First-principles data

We ran r2SCAN+rVV10 on TeO3 (R-3) and found that its unit-cell volume (hexagonal axes, 24 atoms) is 329.5 Å³.

When AuCuGa2Te4 (I-42m) is calculated with PET-MAD-S 1.6+D3(BJ) (machine-learned potential), the unit-cell volume is 451.7 Å³ and the number of formula units Z is 2.

We ran HSE06 on Ca8Mn8VSi7O32 (Cm) and found that its unit-cell volume is 1445 Å³ and its number of formula units Z is 2.

We ran MACE-MPA-0 (machine-learned potential) on InAlP2 (P-4m2) and found that its unit-cell volume is 93.94 Å³ and its number of atoms in the cell is 4.

We ran r2SCAN on IrCu3 (Pmmn) and found that its unit-cell volume is 99.12 Å³, its number of atoms in the cell is 8 and its volume per atom is 12.39 Å³.

We ran HISS on Ta5Cu (Cmmm) and found that its unit-cell volume is 205.5 Å³ and its number of formula units Z is 2.

When MoSe2 (R-3m) is calculated with LDA, the unit-cell volume (hexagonal axes, 9 atoms) is 171.6 Å³ and the volume per atom is 19.07 Å³.

When VTa2NbC4 (Pmmm) is calculated with PBEsol, the unit-cell volume (8 atoms) is 83.92 Å³ and the volume per atom is 10.49 Å³.